First-principles data

TlPbTeI in R3m | DFT (r2SCAN) (remark: without LO-TO splitting) | highest phonon wavenumber at q = 0 (without LO–TO splitting) 109 cm^-1
Ba₃SrMo₄O₁₆ in P1, holes in the valence band | HSE06 + spin-orbit coupling (remark: The holes are so heavy that they may hop rather than move in bands, which the calculation assumes) | Seebeck coefficient (1e+18 cm⁻³ doping, 900 K) 846 μV/K | Seebeck coefficient (1e+19 cm⁻³ doping, 900 K) 648 μV/K | Seebeck coefficient (1e+20 cm⁻³ doping, 900 K) 449 μV/K | Seebeck coefficient (1e+21 cm⁻³ doping, 900 K) 251 μV/K
TiWRe in Cmcm | DFT (r2SCAN) | B0 262 GPa
nickel carbide in R3̄c | DFT (r2SCAN) | line resistivity at 8 nm linewidth and 300 K (square cross-section, r2SCAN with any spin-orbit coupling correction) 29.6 uOhm cm | electron Drude lifetime τD at room temperature from r2SCAN, with spin–orbit correction if any 12.6 fs | r2SCAN Ziman electron-phonon resistivity at 77 K, SOC-corrected where applicable 3.94 uOhm cm | Drude plasma frequency from r2SCAN, SOC-corrected where applicable 3.71 eV | phonon-limited TCR at room temperature (r2SCAN, including any SOC correction) 0.384 % per K | resistivity along the most resistive direction divided by that along the least resistive (r²SCAN, any spin-orbit correction included) 1.54
MgAl2Si2 in P-3m1 | r2SCAN + spin-orbit coupling (remark: The undoped crystal's own electrons and holes change the coefficient by 10 μV/K or more up to 10²¹ per cm³ at 300 K, up to 10²¹ at 600 K and up to 10²¹ at 900 K, and the second set's often at heavier doping and lower temperature too. Those values, of which some even have their sign reversed, hang on the overlap, and on giving electrons and holes the same relaxation time. r2SCAN can close a real gap. HSE06 gives these bands no gap) | undoped Seebeck coefficient at room temperature in the density-of-states scattering model -18 μV/K | undoped Seebeck coefficient at 600 K in the density-of-states scattering model -29 μV/K | undoped Seebeck coefficient at 900 K in the density-of-states scattering model -34 μV/K
Sc₂Rh₆B in Fm3̄m | DFT (r2SCAN) (remark: metallic, and in good metals electrons carry most of the heat) | κe (Wiedemann–Franz, 300 K) 62 W m-1 K-1 | Pugh ratio (K/G) 2.13 | longitudinal elastic wave velocity (vl) 6.07 km/s | transverse sound velocity 3.26 km/s | average sound speed v_avg 3.64 km/s | θD 450 K | glass limit of κ_lat 1.2 W m-1 K-1
Ti₄Nb₂C₃P₃ in C2/c | DFT (r2SCAN) | N(EF) 0.31 per eV per atom
NaInSe2 in R-3m | DFT (PBEsol) | density 5.153 g/cc | average nearest-neighbor distance 2.824 Å | cell parameter a 3.973 Å | length of lattice vector c 20.92 Å | average distance d_avg from In to the 6 nearest atoms 2.763 Å; vs measured: a = 3.972, c = 20.89 Å (CsCl2I type)
Ba₃Mg₃Zn₂ in Cmcm | DFT (r2SCAN) | distance to the convex hull 110 meV per atom | energy of cohesion 1.81 eV per atom | density 3.87 g/cc
chalcopyrite-ordered GaSb₀.₅As₀.₅ | hybrid DFT (HSE06) | calculated smallest direct band-gap energy Eg,dir 1.07 eV; vs measured: GaSb0.5As0.5 (alloy, F-43m): band gap = 0.81 eV
CaMoO₃ in Pnma, double counting: following, kelvin: 600 | r2SCAN+DMFT at 600 K | magnetic-ion PDOS normalized to the total DOS at the poorer DMFT gap edge (0 when the gap is absent or determined by a wide band) 0.00 %
YAg₂ScSe₄ in P2/m | DFT (r2SCAN) | volume 23.1 Å³ per atom
HgTeSeS in C2/m | rVV10 | polycrystalline shear modulus in the Voigt-Reuss-Hill approximation 15.82 GPa | Hill-averaged Young's modulus 40.93 GPa | highest Gamma-point phonon wavenumber of the calculated cell 298.0 cm^-1 | Voigt-Reuss-Hill Poisson ratio ν_VRH 0.294
BaLaIn2Sn2 in P-3m1 | DFT (r2SCAN) | orbital-resolved DOS at EF for Sn 5p (eV⁻¹ per Sn atom) 0.26
Mg3Pt3Al2 in Immm, on the lattice of Mg3Pt3Zn2 | DFT (LDA) | calculated E_gap 0.00 eV
GaVF₄ in C2/c | r2SCAN+U | Curie temperature 12 K | mean-field ordering temperature 29 K | Weiss temperature 29 K | spin wave (SW) bandwidth WSW 14 meV